orthorhombic MgAlCrS4 (Imma)
functional: hybrid DFT (HSE06)
computed Eg (direct): 3.04 eV
D_calc: 2.93 g/cm^3
decomposition energy (negative if stable): 3 meV atom⁻¹

orthorhombic germanium oxide (Ima2)
functional: DFT (r2SCAN)
computed Eg (direct): 4.63 eV
lab value: GeO2 (rutile, P42/mnm): optical gap = 5.35 eV (direct-allowed transition)

tetragonal Rb2KScF6
functional: DFT (r2SCAN)
computed Eg (direct): 7.61 eV

trigonal Sc3In3Se4S2 (P-3m1)
functional: hybrid DFT (HSE06)
computed Eg (direct): 1.63 eV
computed band gap with SOC: 0.52 eV

Na3ReO4(OH)2 (P21/m)
functional: hybrid DFT (HSE06)
computed Eg (direct): 4.33 eV
computed band gap with SOC: 4.26 eV
computed direct gap Eg,dir with spin-orbit coupling included: 4.30 eV

rhombohedral Li3Tl3HgBr8 (R-3m)
functional: hybrid DFT (HSE06)
computed Eg (direct): 2.72 eV
computed band gap with SOC: 2.45 eV
computed direct gap Eg,dir with spin-orbit coupling included: 2.68 eV

orthorhombic Lu2GeO5 (Pnma)
functional: DFT (r2SCAN)
computed Eg (direct): 4.27 eV

triclinic CsLiN2H4S2O6 (P-1)
functional: DFT (r2SCAN)
computed Eg (direct): 6.20 eV

monoclinic RbSrTaS4 (P2_1/m)
functional: r2SCAN+rVV10
computed Eg (direct): 2.84 eV
computed band gap with SOC: 2.82 eV

triclinic barium tetraphosphate (P-1)
functional: hybrid DFT (HSE06)
computed Eg (direct): 7.12 eV
computed band gap with SOC: 7.12 eV

BaP4O11 (P21/c)
functional: hybrid DFT (HSE06)
computed Eg (direct): 7.14 eV
computed band gap with SOC: 7.11 eV

monoclinic TaOIBrCl (C2/m)
functional: hybrid DFT (HSE06)
computed Eg (direct): 2.34 eV
computed band gap with SOC: 2.26 eV
computed direct gap Eg,dir with spin-orbit coupling included: 2.26 eV